Simulation summary

| crystal | space group | functional | remark | result |
|---|---|---|---|---|
| Cs₅Nb₂S₄Cl₉ | Immm | GGA-PBE | - | unit cell volume 1320 Å³; number of atoms in the cell 40; volume per atom 33.01 Å³ |
| InAs (indium arsenide) | Cmcm | GFN1-xTB (tight binding) | doubtful: it relaxed to a cell whose proportions differ from the given one's by over 8% | unit cell volume 443.6 Å³; number of formula units Z 12; volume per atom 18.48 Å³ |
| Au (gold) | - | WC | - | unit cell volume (4 atoms) 68.51 Å³ |
| NaSn₃ | Pm3̄m | GGA-PBEsol | - | unit cell volume 102.4 Å³; number of formula units Z 1; volume per atom 25.59 Å³ |
| PbGe₂Si₅ | R3m | GGA-PBE | - | unit cell volume (hexagonal axes) 563.1 Å³; number of atoms in the cell 24; volume per atom 23.46 Å³ |
| TiSnS₂Te₂ | P3m1 | r2SCAN+D3(BJ) | - | unit cell volume (Z = 1) 151.7 Å³; volume per atom 25.29 Å³ |
| InGaSeS₂ | P3̄m1 | HSE06+D3 | - | unit cell volume 226.8 Å³; number of atoms in the cell 10 |
| LiZrRhGe | F4̄3m | HSE | - | unit cell volume (16 atoms) 238.6 Å³; volume per atom 14.91 Å³ |
| CsMnBr₃ (cesium manganese bromide) | P6₃/mmc | r2SCAN+U+rVV10 | - | unit cell volume 319.3 Å³; number of formula units Z 2 |
| Ag₂HgSnS₂Se₂ | Fmm2 | PET-OMat-S (machine-learned potential) | - | unit cell volume 870.1 Å³; number of atoms in the cell 32 |
| CsCl-type CsI | Pm-3m | PET-OMAD-S (machine-learned potential) | - | unit cell volume 91.26 Å³; number of formula units Z 1 |
| Ga₂AlAs₃ | P3m1 | GFN1-xTB (tight binding) | - | unit cell volume 139.3 Å³; number of atoms in the cell 6; volume per atom 23.21 Å³ |
| LiScHf₃Te₄Se₄ | P3m1 | r2SCAN+rVV10 | - | unit cell volume 352.9 Å³; number of atoms in the cell 13 |
| cubic double perovskite Ba₂ScTaO₆ | - | HSE06+D3 | - | unit cell volume 542.0 Å³; number of atoms in the cell 40; volume per atom 13.55 Å³ |
| Rb₂SnCd₂Te₄ | C2/m | LDA | - | unit cell volume (18 atoms) 604.9 Å³ |
| Li₅Hf₂B₂ | P6̄m2 | GGA-PBE | - | unit cell volume (Z = 1) 157.8 Å³; volume per atom 17.53 Å³ |
| Mo4Ir3Pt | Cmm2 | GGA-PBEsol | - | unit cell volume 233.5 Å³; number of atoms in the cell 16 |
| zincblende aluminum nitride | - | BEEF-vdW | - | unit cell volume 85.38 Å³; number of formula units Z 4; volume per atom 10.67 Å³ |
| CsTlHgS₂ | P2/c | N12 | - | unit cell volume 386.6 Å³; number of atoms in the cell 10 |
| Ag₂CdSiSe₂S₂ | C2 | r²SCAN | - | unit cell volume 381.3 Å³; number of formula units Z 2 |
| GdO (gadolinium monoxide) | P6₃/mmc | r2SCAN+rVV10 | - | unit cell volume 58.68 Å³; number of atoms in the cell 4; volume per atom 14.67 Å³ |
| Mg₃ZnO₄ | Pmmm | SevenNet-0 (machine-learned potential) | - | unit cell volume (8 atoms) 78.26 Å³ |
| Mn₂NiAuSb₂ | R3m | PET-OMat-S (machine-learned potential) | - | unit cell volume (hexagonal axes) 355.5 Å³; number of atoms in the cell 18 |
| InAsS₂ | P6̄m2 | PET-MAD-S 1.6 (machine-learned potential) | - | unit cell volume (Z = 1) 89.68 Å³ |
| Li₄Mg₃V₂N₆ | C2/m | r2SCAN+rVV10 | - | unit cell volume 294.9 Å³; number of formula units Z 2; volume per atom 9.830 Å³ |
| FeRu₂Co₃Ga₆ | C2/m | GGA-PBEsol | - | unit cell volume (Z = 2) 292.5 Å³ |
| Ni₈MnRh₁₅O₃₂ | P1 | HSE | - | unit cell volume (Z = 1) 607.6 Å³ |
| Ba2CuFeO3S | P4/nmm | GGA-PBEsol | - | unit cell volume 255.0 Å³; number of atoms in the cell 16 |
| Ga2SSe2 | Imm2 | r²SCAN | - | unit cell volume 243.1 Å³; number of formula units Z 2 |
| hcp Cu | P63/mmc | TM | - | unit cell volume (2 atoms) 22.66 Å³ |
| ZnCrAs₂O₇ | P2₁/c | r2SCAN+U | - | unit cell volume (44 atoms) 545.2 Å³ |
| K2SrCaF6 | P21/c | r²SCAN | - | unit cell volume 354.0 Å³; number of atoms in the cell 20; volume per atom 17.70 Å³ |